DFT results

## InSb3S6 in Cmc2_1, orthorhombic
HSE06+D3 results
unit cell volume (40 atoms): 973.6 Å³

## Sc2SeP in R-3m
r2SCAN results
unit cell volume (hexagonal axes): 235.3 Å³
number of formula units Z: 3

## PbICl in Pnma, orthorhombic
HSEsol results
unit cell volume: 364.0 Å³
number of atoms in the cell: 12

## willemite-II Si3N4
PBEsol results
unit cell volume: 271.3 Å³
number of atoms in the cell: 28
volume per atom: 9.688 Å³

## Cs2SnBr6 in Fm-3m, cubic
r2SCAN+SOC results
unit cell volume (Z = 4): 1325 Å³
volume per atom: 36.82 Å³

## BaIn2 in Imma, orthorhombic
r2SCAN results
unit cell volume: 391.2 Å³
number of formula units Z: 4
volume per atom: 32.60 Å³

## Zr4FeCu3 in P4/mmm, tetragonal
HSE06 results
unit cell volume (Z = 1): 140.1 Å³

## MgTl2SiTe4 in I-42m, tetragonal
r2SCAN results
unit cell volume: 519.2 Å³
number of atoms in the cell: 16

## rock salt CdTe
PBE+D3(BJ) results
unit cell volume: 218.9 Å³
number of atoms in the cell: 8

## InRh2NiC in P4/mmm, tetragonal
HSE06 results
unit cell volume (Z = 1): 63.71 Å³

## HfSiO4 in F-43m, cubic
PBE results
unit cell volume: 570.3 Å³
number of formula units Z: 4

## Nb2Mo3 in R-3m, rhombohedral
HSE06 results
unit cell volume (hexagonal axes): 244.4 Å³
number of atoms in the cell: 15

## double perovskite Ba2ScTaO6
r2SCAN results
unit cell volume (Z = 4): 558.8 Å³

## K2EuGeSe5 in P2_1/c, monoclinic
r2SCAN results
unit cell volume (Z = 4): 1052 Å³

## RbGaAsH in P3m1, trigonal
PBEsol results
unit cell volume (Z = 1): 89.02 Å³
volume per atom: 22.26 Å³

## Ca2ZrTiO6 in I4/m, tetragonal
SevenNet-l3i5 (machine-learned potential) results
unit cell volume: 250.8 Å³
number of atoms in the cell: 20
volume per atom: 12.54 Å³

## ZrAsP in P4/nmm, tetragonal
PET-OMat-S (machine-learned potential) results
unit cell volume (Z = 2): 107.5 Å³

## NaNCO in R3m, rhombohedral
LDA results
unit cell volume (hexagonal axes): 155.8 Å³
number of formula units Z: 3

## SrHf15O31 in P1, triclinic
r2SCAN results
unit cell volume (47 atoms): 564.5 Å³

## Li2B4O7 in I4_1cd, tetragonal
r2SCAN results
unit cell volume: 933.9 Å³
number of formula units Z: 8

## SbSCl in Pnma
HSE06+D3 results
unit cell volume (12 atoms): 287.2 Å³
volume per atom: 23.93 Å³

## Ti4RuAg in P4/mmm
r2SCAN results
unit cell volume: 97.22 Å³
number of atoms in the cell: 6

## C5H4N2O3Te2 in P-1, triclinic
rVV10 results
remark: doubtful: the cell isn't fully relaxed
unit cell volume: 432.7 Å³
number of formula units Z: 2
volume per atom: 13.52 Å³

## VCrRuGa in F-43m, cubic
r2SCAN results
unit cell volume: 215.0 Å³
number of formula units Z: 4

## NaCo8Al6Bi2 in P4/mmm
r2SCAN results
unit cell volume: 248.2 Å³
number of formula units Z: 1

## Zr2MoSi2 in P4/mbm
PBEsol results
unit cell volume: 167.6 Å³
number of formula units Z: 2

## ReMoS2Se2 in P3m1
PBE+D3(BJ) results
unit cell volume: 109.1 Å³
number of atoms in the cell: 6
volume per atom: 18.18 Å³

## ZrRhPdAu in Pmmm, orthorhombic
vdW-DF-cx results
unit cell volume: 64.35 Å³
number of formula units Z: 1

## TiAgAl2 in P4/mmm
PET-OMat-S (machine-learned potential) results
unit cell volume (4 atoms): 65.02 Å³

## SmNb3O9 in Pna2_1, orthorhombic
r2SCAN results
unit cell volume (Z = 4): 616.2 Å³

## Ba2TaTiO6 in P4/mmm, tetragonal
MACE-MPA-0 (machine-learned potential) results
unit cell volume (10 atoms): 138.2 Å³
volume per atom: 13.82 Å³

## NbW5 in Cmmm, orthorhombic
LDA results
unit cell volume (Z = 2): 188.8 Å³